DFT results

Formula, Symmetry, Case, experimental value, Theory, Coefficient of the T-linear term in the electronic heat capacity [mJ/(mol K²)]
HfNbO4, P-421m, -, -, PBEsol+DMFT, 33.618
ZrMoSe3Te, "P3m1, no. 156", applied [1-100]–[0001] shear of +3%, -, PBEsol+DMFT, 5.070
ZrMoSi, "P-62m, no. 189", -, -, PBEsol+DMFT, 9.441
AgNiTe2, R-3m, -, -, PBEsol+DMFT, 7.520
TaRuCoZn(110) surface, "F-43m, no. 216", 4.2 Å thick film, -, PBEsol+DMFT, 10.064
cubic Ni4N, -, "-2.4% (001) biaxial strain, out-of-plane dimension fixed", -, PBEsol+DMFT, 26.110
La2Mo2C3, "C2/m, no. 12", biaxially strained by +1.5% in the (100) plane, -, PBEsol+DMFT, 4.760
NbCo4Al3, "I4/mmm, no. 139", biaxially strained by +2% in the (001) plane, -, PBEsol+DMFT, 37.400
VCoPtPd(100) surface, "I-4m2, no. 119", 5.6 Å thick film, -, PBEsol+DMFT, 42.32
Sr2Ag2NiO2Se2(100) surface, "I4/mmm, no. 139", 4.0 Å thick film, -, PBEsol+DMFT, 40.995
GdNi2P2, "I4/mmm, no. 139", +0.8% uniaxial strain parallel to [100], -, PBEsol+DMFT, 4.400
SrIrRhS6, P312, -, -, PBEsol+DMFT, 7.335
Pd7Cu, Fm-3m, -, -, PBEsol+DMFT, 45.488
ordered Zr0.5Ti0.5Te2, "P2/m, no. 10", -, -, PBEsol+DMFT, 2.670
AgCu3Ni2Sn2(11-20) surface, "R-3m, no. 166", 6.4 Å thick film, -, PBEsol+DMFT, 12.576
TaMoW2, "Fm-3m, no. 225", at the lattice parameters of TaNbW2, -, PBEsol+DMFT, 4.552
ZnCo3N, Pm-3m, -, -, PBEsol+DMFT, 41.560
Ti4RhCu3, "P4mm, no. 99", -, -, PBEsol+DMFT, 14.336
TaWCr2, Fm-3m, "(110) surface, 4.3 Å film", -, PBEsol+DMFT, 15.980
cubic SrNbO3, -, -, -, PBEsol+DMFT, 4.165
Tb2Pd2In(100) surface, "P4/mbm, no. 127", 3.8 Å thick film, -, PBEsol+DMFT, 9.900
VW, "Pm-3m, no. 221", -, -, PBEsol+DMFT, 4.652
MoSi2, "P4/mmm, no. 123", at the lattice parameters of FeSi2, unstrained MoSi2 (I4/mmm): Sommerfeld coefficient = 0.57 mJ/(mol K²) (low-temperature specific heat), PBEsol+DMFT, 5.331
Sr2RuZnO6, I4/m, -, -, PBEsol+DMFT, 64.80